Sr2BiPtO6 in No. 12
functional: DFT-r2SCAN
energy above the hull (EAH): 61 meV/atom
crystal binding energy relative to isolated atoms: 4.66 eV atom⁻¹
mass per unit volume: 7.51 g/cm3
formation energy E_f calculated with spin–orbit coupling (SOC): -1.756 eV atom⁻¹

Tl4InF5 in I4
functional: DFT-r2SCAN
energy above the hull (EAH): 83 meV/atom
crystal binding energy relative to isolated atoms: 3.35 eV atom⁻¹
mass per unit volume: 8.31 g/cm3
formation energy E_f calculated with spin–orbit coupling (SOC): -1.772 eV atom⁻¹

HgAsP in P3m1
functional: r²SCAN+rVV10
energy above the hull (EAH): 66 meV/atom
crystal binding energy relative to isolated atoms: 2.38 eV atom⁻¹
mass per unit volume: 6.80 g/cm3
formation energy E_f calculated with spin–orbit coupling (SOC): 0.087 eV atom⁻¹

RbCdPuBr6 in No. 163
functional: r²SCAN+U
energy above the hull (EAH): 23 meV/atom
mass per unit volume: 4.34 g/cm3

Rb2KPaO4 in No. 10
functional: DFT-r2SCAN
energy above the hull (EAH): 23 meV/atom
crystal binding energy relative to isolated atoms: 5.13 eV atom⁻¹
mass per unit volume: 5.40 g/cm3
formation energy E_f calculated with spin–orbit coupling (SOC): -2.634 eV atom⁻¹

C11H12N4O in No. 15
functional: r²SCAN+rVV10
energy above the hull (EAH): 155 meV/atom
crystal binding energy relative to isolated atoms: 4.96 eV atom⁻¹
mass per unit volume: 1.46 g/cm3

Ag2Se2O7 in C2/m
functional: DFT-r2SCAN
energy above the hull (EAH): 57 meV/atom
crystal binding energy relative to isolated atoms: 3.27 eV atom⁻¹
mass per unit volume: 4.84 g/cm3

Mo2SBr2 in No. 63
functional: r²SCAN+rVV10
energy above the hull (EAH): 0.0 meV/atom
crystal binding energy relative to isolated atoms: 4.43 eV atom⁻¹
mass per unit volume: 5.54 g/cm3
expt.: density 5.7 g/cm³ (single crystal, 100 K, X-ray density, single-crystal XRD)

tantalum(V) fluoride (TaF5) in No. 9
functional: r²SCAN+rVV10
energy above the hull (EAH): 69 meV/atom
crystal binding energy relative to isolated atoms: 5.55 eV atom⁻¹
mass per unit volume: 5.81 g/cm3
formation energy E_f calculated with spin–orbit coupling (SOC): -3.416 eV atom⁻¹
expt.: TaF5 (C2/m): formation enthalpy -1904 kJ/mol (298 K, fluorine bomb calorimetry); TaF5 (monoclinic, C2/m): density 5.19 g/cm³ (calculated from X-ray cell)

Ba2Fe11Ge2O22 in P-3m1
functional: r²SCAN+U
energy above the hull (EAH): 4 meV/atom
mass per unit volume: 5.41 g/cm3

TlCrMoF6 in No. 15
functional: r²SCAN+U
energy above the hull (EAH): 104 meV/atom
mass per unit volume: 4.76 g/cm3
formation energy E_f calculated with spin–orbit coupling (SOC): -2.518 eV atom⁻¹

Li2ScGaBr6 in R3
functional: r²SCAN+rVV10
energy above the hull (EAH): 67 meV/atom
crystal binding energy relative to isolated atoms: 3.48 eV atom⁻¹
mass per unit volume: 3.82 g/cm3

RbFeBr3 in No. 2
functional: r²SCAN+U+rVV10
energy above the hull (EAH): 40 meV/atom
mass per unit volume: 3.94 g/cm3

Rb2HgPb in No. 63
functional: DFT-r2SCAN
energy above the hull (EAH): 6 meV/atom
crystal binding energy relative to isolated atoms: 1.50 eV atom⁻¹
mass per unit volume: 5.59 g/cm3
formation energy E_f calculated with spin–orbit coupling (SOC): -0.336 eV atom⁻¹

La2Te2S in No. 36
functional: r²SCAN+rVV10
energy above the hull (EAH): 41 meV/atom
crystal binding energy relative to isolated atoms: 5.38 eV atom⁻¹
mass per unit volume: 5.66 g/cm3
formation energy E_f calculated with spin–orbit coupling (SOC): -2.070 eV atom⁻¹

Mg14ZnVO16 in No. 47
functional: r²SCAN+U
energy above the hull (EAH): 26 meV/atom
mass per unit volume: 3.94 g/cm3

Li3Al2VO6 in No. 12
functional: r²SCAN+U
energy above the hull (EAH): 21 meV/atom
mass per unit volume: 3.66 g/cm3

Tl3IrCl6 in No. 14
functional: r²SCAN+rVV10
energy above the hull (EAH): 33 meV/atom
crystal binding energy relative to isolated atoms: 3.29 eV atom⁻¹
mass per unit volume: 6.18 g/cm3
formation energy E_f calculated with spin–orbit coupling (SOC): -0.987 eV atom⁻¹

Ge2SiAs3 in No. 12
functional: r²SCAN+rVV10
energy above the hull (EAH): 7 meV/atom
crystal binding energy relative to isolated atoms: 3.75 eV atom⁻¹
mass per unit volume: 4.71 g/cm3

K2NiSnO4 in No. 5
functional: r²SCAN+U
energy above the hull (EAH): 95 meV/atom
mass per unit volume: 4.13 g/cm3
formation energy E_f calculated with spin–orbit coupling (SOC): -1.603 eV atom⁻¹

ZnIn2TeS3 in No. 1
functional: r²SCAN+rVV10
energy above the hull (EAH): 46 meV/atom
crystal binding energy relative to isolated atoms: 3.38 eV atom⁻¹
mass per unit volume: 4.70 g/cm3
formation energy E_f calculated with spin–orbit coupling (SOC): -0.703 eV atom⁻¹

C8H16CuN6O7 in No. 2
functional: r²SCAN+rVV10
energy above the hull (EAH): 167 meV/atom
crystal binding energy relative to isolated atoms: 4.49 eV atom⁻¹
mass per unit volume: 1.79 g/cm3

Ba5Al2Se8 in Cmce
functional: r²SCAN+rVV10
energy above the hull (EAH): 0.0 meV/atom
crystal binding energy relative to isolated atoms: 4.69 eV atom⁻¹
mass per unit volume: 5.09 g/cm3

KCrSe2 in No. 166
functional: DFT-r2SCAN
energy above the hull (EAH): 0.0 meV/atom
crystal binding energy relative to isolated atoms: 3.48 eV atom⁻¹
mass per unit volume: 4.39 g/cm3